[r²SCAN] Pt3Cu4 in I4/mmm: conventional cell volume = 184.0 Å³, number of formula units Z = 2, volume per atom = 13.14 Å³
[r²SCAN] YBeAl in P63/mmc: cell volume V (Z = 2) = 114.7 Å³, volume per atom = 19.11 Å³
[r²SCAN] Fe7As16 in C2/m: unit cell volume = 725.0 Å³, number of atoms in the cell = 46
[MACE-MPA-0 (machine-learned potential)] LiAlPI in P63mc: cell volume V (Z = 2) = 215.5 Å³, volume per atom = 26.94 Å³
[r²SCAN] Dy3GaSe2 in Immm: unit cell volume = 292.4 Å³, number of atoms in the cell = 12
[r²SCAN] BaSr4O5 in I4/mmm: conventional cell volume = 361.6 Å³, number of formula units Z = 2
[r²SCAN] TlCrSe2 in P-3m1: volume of the unit cell (Z = 1) = 95.00 Å³
[r²SCAN] CaF in P4/nmm: volume of the unit cell = 86.28 Å³, number of atoms in the cell = 4, volume per atom = 21.57 Å³
[PBEsol] CsTe in Pbam: unit cell volume (8 atoms) = 340.4 Å³, volume per atom = 42.54 Å³
[SevenNet-0 (machine-learned potential)] In2PSb in P3m1: cell volume = 125.6 Å³, number of formula units Z = 1
[r²SCAN+U] Cu2NiO3 in P-1: volume of the conventional unit cell (12 atoms) = 116.5 Å³
[r²SCAN] HfNb4SnC4 in R-3m: volume of the unit cell (hexagonal axes, 30 atoms) = 402.0 Å³, volume per atom = 13.40 Å³
[r²SCAN] CaRh6Si3As in P-6m2: cell volume V = 161.7 Å³, number of formula units Z = 1
[r²SCAN+rVV10] Tl3SbBr6 in P21/c: volume of the conventional unit cell = 684.4 Å³, number of formula units Z = 2
[r²SCAN] Ag3Zn7 in C2/m: volume of the conventional unit cell (20 atoms) = 298.6 Å³, volume per atom = 14.93 Å³
[r²SCAN] La4O4SeS2 in Amm2: cell volume = 452.1 Å³, number of atoms in the cell = 22, volume per atom = 20.55 Å³